First-principles data

formula & symmetry & case & method & result \\
\hline
La4Cu4O4SSe3 & P4mm & - & PET-OMAD-S (machine-learned potential) & cell volume per atom 17.3 Å³/atom \\
C22H16N2O12 & P-1 & - & r²SCAN+rVV10 shifted to the HSE06 gap & n$_{∞}$ 1.77; optical permittivity ε$_{opt}$ 3.12; 589 nm refractive index 1.81; long-wavelength refractive-index anisotropy 0.414; birefringence Δn at 589 nm 0.457; Abbe number 25 \\
K$_{2}$Li$_{2}$SnTe$_{4}$ & Fmm2, #42 & +1.2% biaxial strain in the (001) plane & HSE06 & calculated energy gap 1.80 eV \\
AgAl$_{3}$As$_{2}$Te$_{2}$ & P$\bar{4}$m2, #115 & Te-site F (F$_{Te}$) & r²SCAN+rVV10 with HSE06 band edges & (+/-) level relative to the valence band maximum 0.48 eV; (+/-) level's depth below the conduction band minimum 1.06 eV \\
AgCd$_{2}$InS$_{4}$ (010) & Cm, #8 & outermost layer AgCd$_{2}$InS$_{4}$, subsurface AgCd$_{2}$InS$_{4}$ & r²SCAN+rVV10 & azimuthally averaged tensile surface stress 0.3 N/m \\
Al$_{2}$Ge$_{2}$O$_{7}$ & C2/c, #15 & Al diffusion via vacancies, ion charge: 3, path: the easiest & HSE06 on a learned potential's paths & migration barrier E$_{m}$ 1.73 eV \\
Tb$_{2}$Ir$_{2}$Be (001) & C2/c, #15 & - & r2SCAN & work function 2.96 eV \\
K2InTe2 & Cmc21 & - & r²SCAN+rVV10 & DOS(E$_{F}$) (with SOC) 0.11 per eV per atom \\
Ag$_{4}$S$_{2}$F & Cmcm, #63 & - & r2SCAN & cell volume per atom 17.8 Å³/atom \\
UVC$_{2}$ & R$\bar{3}$m, #166 & - & r2SCAN & cell volume per atom 11.6 Å³/atom \\
Ir$_{3}$Ga$_{2}$S$_{2}$ & R$\bar{3}$m, #166 & - & r2SCAN & reflectance at a wavelength of 450 nm 44 %; reflectance at a wavelength of 550 nm 47 %; reflectance at a wavelength of 633 nm 55 %; reflectance at a wavelength of 650 nm 55 % \\
Ti$_{5}$VGa$_{2}$ & P$\bar{4}$m2, #115 & - & r²SCAN with spin–orbit coupling & magnetocrystalline anisotropy K -0.061 MJ/m³; E$_{MCA}$ -0.048 meV per magnetic atom \\